[r²SCAN+rVV10] amorphous Hf84Lu16 oxynitride with 50% N (remark: a learned potential made the glass; this method failed its lab check; its conductivities tend to be low): κ at room temperature in the Allen-Feldman model = 0.819 W/(m·K), thermal diffusivity at room temperature = 0.334 mm²/s
[r²SCAN+rVV10] CsICl2 [R-3m]: volume per atom = 51 A^3/atom
[r²SCAN+rVV10 with HSE06 band edges] orthorhombic InI(001)/hexagonal MoTe2(0001) heterointerface, lattice match 2: valence band step from the substrate to the film = 0.338 eV, conduction band step from the substrate to the film = 0.546 eV
[r²SCAN+rVV10] monoclinic AgSbSe2 [Cm]: 400–700 nm absorption cross section per volume of a sphere in water in the small-particle limit = 17 μm²/μm³, 700–1350 nm absorption cross section per volume of a sphere in water in the small-particle limit = 3.1 μm²/μm³
[PBEsol+DMFT at 600 K] monoclinic Co3(C2O4)(SeO3)2 [C2/m]: magnetic-ion PDOS normalized to the total DOS at the poorer DMFT gap edge (0 when the gap is absent or determined by a wide band) = 4 %
[DFT (r2SCAN)] tetragonal Ca2CoIr3Ga4 [P-4m2]: volume per atom = 18 A^3/atom
[DFT-PBEsol] rhombohedral AlRhF6 [R-3]: GH = 47.09 GPa, Young's modulus (Voigt–Reuss–Hill average) = 107.0 GPa, C11 = 98.80 GPa, C12 = -9.11 GPa, C13 = 42.97 GPa
[DFT (r2SCAN)] monoclinic RbKCrO4 [P2_1/m]: ΔEf = -2.1 eV atom⁻¹
[DD-RSH-CAM] CaMgGe2O6 [C2/c], Li on Mg's site: triple donor level (3+/2+) above Ev = 1.45 eV, triple donor level (3+/2+) below Ec = 5.71 eV, acceptor level (0/-) above Ev = 2.57 eV, acceptor level (0/-) below Ec = 4.59 eV
[DFT (r2SCAN)] hexagonal La2CuAgGe2 [P-6m2]: ΔEf = -0.7 eV atom⁻¹
[r²SCAN+rVV10] rhombohedral RbBiIn2I6 [R3]: electric field gradient Vzz at Rb = 0.22 ×10²¹ V/m², Rb quadrupolar asymmetry parameter ηQ = 0.00, Rb quadrupolar coupling magnitude = 0.725 MHz, Rb NQR frequency ν_NQR (highest line) = 0.363 MHz, electric field gradient Vzz at Bi = -0.74 ×10²¹ V/m², Bi quadrupolar asymmetry parameter ηQ = 0.00
[r²SCAN + SOC] hexagonal Hf6MnP2 [P-62m]: orbital magnetic moment of manganese with spins along c = -0.046 μ_B, orbital moment μL of Mn with magnetisation parallel to [120] = -0.051 μ_B